Computed values

Na on GaN(0001)
functional: r2SCAN meta-GGA
interface energy: 1.09 J/m²

TaPt₂–3C-SiC(100) interface
functional: r2SCAN meta-GGA
interface energy: 1.57 J/m²

Ni₂B–O-terminated diamond(100) interface
functional: r2SCAN meta-GGA
interface energy: -0.47 J/m²

TiSi2 on InAlAs2(110)
functional: r2SCAN meta-GGA
interface energy: 1.41 J/m²

TaIr on 4H-SiC(0001)
functional: r2SCAN meta-GGA
interface energy: 0.72 J/m²

AuAl₂–3C-SiC(110) interface
functional: r2SCAN meta-GGA
interface energy: 1.91 J/m²

Mo₂B–SiGe(100) interface
functional: r2SCAN meta-GGA
interface energy: 1.37 J/m²

TiGa3 on β-Ga2O3(100)
functional: r2SCAN meta-GGA
interface energy: 0.92 J/m²

SrVO₃–InGaP₂(110) interface
functional: r2SCAN meta-GGA
interface energy: 0.02 J/m²

YSi–Si(100) interface, with As segregated at the interface
functional: r2SCAN meta-GGA
interface energy: 0.69 J/m²

LaPt5 on AlGaN2(0001)
functional: r2SCAN meta-GGA
interface energy: 1.04 J/m²

Pd₅In₃–ZnSe(001) interface
functional: r2SCAN meta-GGA
interface energy: 0.91 J/m²

LaH₂–β-Ga₂O₃(100) interface
functional: r2SCAN meta-GGA
interface energy: -3.44 J/m²

ZrNi–GaAs(110) interface
functional: r2SCAN meta-GGA
interface energy: 0.31 J/m²

PtIn₂–ZnTe(001) interface
functional: r2SCAN meta-GGA
interface energy: 0.71 J/m²

VNi₂Ga–GaP(110) interface
functional: r2SCAN meta-GGA
interface energy: 0.61 J/m²

BaGe–Si(100) interface
functional: r2SCAN meta-GGA
interface energy: 0.295 J/m²

Y₃Si₅–Si(110) interface, with F segregated at the interface
functional: r2SCAN meta-GGA
interface energy: -0.53 J/m²

Zr₅Si₃–Si(110) interface, with As segregated at the interface
functional: r2SCAN meta-GGA
interface energy: 0.71 J/m²

RuB₂–ZnO(0001) interface
functional: r2SCAN meta-GGA
interface energy: 0.37 J/m²

Nb3In on diamond(110)
functional: r2SCAN meta-GGA
interface energy: 3.05 J/m²

Mg2La on GaN(000-1)
functional: r2SCAN meta-GGA
interface energy: -0.33 J/m²

Cr₃Si–In₂AsP(110) interface
functional: r2SCAN meta-GGA
interface energy: 1.97 J/m²

Ni3Ge on AlAs(001)
functional: r2SCAN meta-GGA
interface energy: 1.19 J/m²